First-principles data

| Formula | Symmetry | Case | Method | Result |
|---|---|---|---|---|
| orthorhombic Eu$_2$TiO$_5$ | Pnma, no. 62 | calculated at 600 K | DFT (r2SCAN) | lattice thermal conductivity (a) 2.5 W/(m K); lattice thermal conductivity (b) 4.7 W/(m K); lattice thermal conductivity (c) 2.3 W/(m K) |
| rhombohedral Sr$_3$ZnNiO$_6$ | R$\bar{3}$c, no. 167 | calculated at 300 K | r2SCAN+U | lattice thermal conductivity (a) 4.1 W/(m K); lattice thermal conductivity (b) 4.1 W/(m K); lattice thermal conductivity (c) 5.6 W/(m K) |
| rhombohedral Mn$_2$ZrSnO$_6$ | R3, no. 146 | calculated at 300 K | r2SCAN+U | lattice thermal conductivity 7.1 W/(m K); isotopically pure lattice thermal conductivity 7.1 W/(m K); lattice thermal conductivity in 100 nm grains 4.4 W/(m K); lattice thermal diffusivity 2.6 mm²/s; isochoric heat capacity 2.74 MJ/(m³ K); heat capacity weighted anharmonic linewidth percent of frequency 2.4 |
| Ba2Ge2Se5 | Pnma | at 600 K | r2SCAN+rVV10 | lattice thermal conductivity 0.55 W/(m K); isotopically pure lattice thermal conductivity 0.56 W/(m K); lattice thermal conductivity in 100 nm grains 0.49 W/(m K); lattice thermal diffusivity 0.40 mm²/s; isochoric heat capacity 1.39 MJ/(m³ K); heat capacity weighted anharmonic linewidth percent of frequency 4.7 |
| monoclinic Sr2PtSbO6 | C2/m | evaluated at temperature T = 300 K | DFT (r2SCAN) | lattice thermal conductivity 5.5 W/(m K); isotopically pure lattice thermal conductivity 5.6 W/(m K); lattice thermal conductivity in 100 nm grains 3.7 W/(m K); lattice thermal diffusivity 2.4 mm²/s; isochoric heat capacity 2.34 MJ/(m³ K); heat capacity weighted anharmonic linewidth percent of frequency 2.2 |
| tetragonal Hf$_2$TiPt$_4$Sb$_4$ | I$\bar{4}$2m, no. 121 | calculated at 300 K | DFT (r2SCAN) | lattice thermal conductivity 10 W/(m K); isotopically pure lattice thermal conductivity 10 W/(m K); lattice thermal conductivity in 100 nm grains 4.8 W/(m K); lattice thermal diffusivity 5.8 mm²/s; isochoric heat capacity 1.77 MJ/(m³ K); heat capacity weighted anharmonic linewidth percent of frequency 0.45 |
| cubic K$_4$CaNp$_3$O$_{12}$ | Im$\bar{3}$m, no. 229 | calculated at 300 K | DFT (r2SCAN) | lattice thermal conductivity 1.8 W/(m K); isotopically pure lattice thermal conductivity 1.8 W/(m K); lattice thermal conductivity in 100 nm grains 1.7 W/(m K); lattice thermal diffusivity 0.79 mm²/s; isochoric heat capacity 2.27 MJ/(m³ K); heat capacity weighted anharmonic linewidth percent of frequency 7.2 |
| CrTiMoO6 | P42nm | at 300 K | r2SCAN+U | lattice thermal conductivity (a) 6.4 W/(m K); lattice thermal conductivity (b) 6.4 W/(m K); lattice thermal conductivity (c) 6.3 W/(m K) |
| rhombohedral MgAl$_{10}$O$_{16}$ | R3m, no. 160 | calculated at 300 K | DFT (r2SCAN) | lattice thermal conductivity 26 W/(m K); isotopically pure lattice thermal conductivity 26 W/(m K); lattice thermal conductivity in 100 nm grains 13 W/(m K); lattice thermal diffusivity 9.0 mm²/s; isochoric heat capacity 2.86 MJ/(m³ K); heat capacity weighted anharmonic linewidth percent of frequency 0.81 |
| CsTbSiS4 | P212121 | at 300 K | r2SCAN+rVV10 | lattice thermal conductivity 1.1 W/(m K); isotopically pure lattice thermal conductivity 1.1 W/(m K); lattice thermal conductivity in 100 nm grains 0.87 W/(m K); lattice thermal diffusivity 0.77 mm²/s; isochoric heat capacity 1.39 MJ/(m³ K); heat capacity weighted anharmonic linewidth percent of frequency 2.0 |
| K2CuNbSe4 | Fddd | at 300 K | r2SCAN+rVV10 | lattice thermal conductivity 0.68 W/(m K); isotopically pure lattice thermal conductivity 0.68 W/(m K); lattice thermal conductivity in 100 nm grains 0.60 W/(m K); lattice thermal diffusivity 0.49 mm²/s; isochoric heat capacity 1.39 MJ/(m³ K); heat capacity weighted anharmonic linewidth percent of frequency 5.5 |
| trigonal CaSnTeO$_6$ | P312, no. 149 | calculated at 600 K | DFT (r2SCAN) | lattice thermal conductivity (a) 5.9 W/(m K); lattice thermal conductivity (b) 5.9 W/(m K); lattice thermal conductivity (c) 2.6 W/(m K) |
| monoclinic VO(SeO$_3$) | P2$_1$/c, no. 14 | calculated at 600 K | r2SCAN+U | lattice thermal conductivity (a) 1.5 W/(m K); lattice thermal conductivity (b) 2.3 W/(m K); lattice thermal conductivity (c) 2.7 W/(m K) |
| orthorhombic Pr$_2$SnS$_5$ | Pbam, no. 55 | calculated at 600 K | DFT (r2SCAN) | lattice thermal conductivity (a) 0.74 W/(m K); lattice thermal conductivity (b) 1.0 W/(m K); lattice thermal conductivity (c) 1.5 W/(m K) |
| trigonal CuCoGaF$_6$ | P$\bar{3}$1c, no. 163 | calculated at 300 K | r2SCAN+U | lattice thermal conductivity (a) 1.8 W/(m K); lattice thermal conductivity (b) 1.8 W/(m K); lattice thermal conductivity (c) 0.83 W/(m K) |
| tetragonal RbMgP | P4/nmm, no. 129 | calculated at 300 K | r2SCAN+rVV10 | lattice thermal conductivity (a) 5.2 W/(m K); lattice thermal conductivity (b) 5.2 W/(m K); lattice thermal conductivity (c) 1.7 W/(m K) |
| monoclinic P$_2$Se | P2$_1$/m, no. 11 | calculated at 600 K | r2SCAN+rVV10 | lattice thermal conductivity (a) 2.3 W/(m K); lattice thermal conductivity (b) 9.4 W/(m K); lattice thermal conductivity (c) 0.95 W/(m K) |
| GeTeSe | P21/m | at 600 K | r2SCAN+rVV10 | lattice thermal conductivity (a) 0.41 W/(m K); lattice thermal conductivity (b) 1.4 W/(m K); lattice thermal conductivity (c) 0.45 W/(m K) |
| orthorhombic EuIBr | Pnma, no. 62 | calculated at 300 K | r2SCAN+rVV10 | lattice thermal conductivity 0.83 W/(m K); isotopically pure lattice thermal conductivity 0.83 W/(m K); lattice thermal conductivity in 100 nm grains 0.74 W/(m K); lattice thermal diffusivity 0.65 mm²/s; isochoric heat capacity 1.28 MJ/(m³ K); heat capacity weighted anharmonic linewidth percent of frequency 3.2 |